DFT results

Task: estimate the r2SCAN+U result for CoO6RaTe [No. 5].
Answer: sizes of spin moments (with spin-orbit coupling, Co) 0.97 μB

Task: estimate the r2SCAN+rVV10 result for Bi2GeLa4 [No. 122].
Answer: sizes of spin moments (with spin-orbit coupling, La) 0.15 μB and net spin moment (with spin-orbit coupling) 1.63 μB per formula unit

Q: What does r2SCAN+U give for NiO2Te [No. 166]?
A: The sizes of spin moments (with spin-orbit coupling, Ni) is 1.68 μB.

Task: estimate the r2SCAN+U+rVV10 result for Cl6I2Tl3W [No. 2].
Answer: sizes of spin moments (with spin-orbit coupling, W) 0.77 μB and net spin moment (with spin-orbit coupling) 1.00 μB per formula unit

Q: What does r2SCAN+rVV10 give for FrTe8V5 [No. 12]?
A: The sizes of spin moments (with spin-orbit coupling, V) is 2.09 μB, the sizes of spin moments (with spin-orbit coupling, Te) is 0.14 μB and the net spin moment (with spin-orbit coupling) is 10.26 μB per formula unit.

Q: What does r²SCAN give for Ti2RhIr [Fm-3m]?
A: The sizes of spin moments (with spin-orbit coupling, Rh) is 0.38 μB.

Q: What does r²SCAN give for Ga2Hf2Mn [No. 12]?
A: The sizes of spin moments (with spin-orbit coupling, Hf) is 0.13 μB and the sizes of spin moments (with spin-orbit coupling, Mn) is 3.34 μB.

Task: estimate the r²SCAN result for MgMnAu6 [C2/m].
Answer: sizes of spin moments (with spin-orbit coupling, Mn) 4.33 μB

Task: estimate the r²SCAN result for VNiIr [Cm].
Answer: sizes of spin moments (with spin-orbit coupling, V) 0.24 μB

Q: What does r2SCAN+rVV10 give for CaPu2Te6Tl3 [No. 12]?
A: The sizes of spin moments (with spin-orbit coupling, Pu) is 4.57 μB.

Q: What does r2SCAN+rVV10 give for K2LaPaTe4 [No. 10]?
A: The sizes of spin moments (with spin-orbit coupling, Pa) is 1.37 μB.

Task: estimate the r2SCAN+rVV10 result for GaMnSe4Tl2 [No. 82].
Answer: sizes of spin moments (with spin-orbit coupling, Mn) 3.72 μB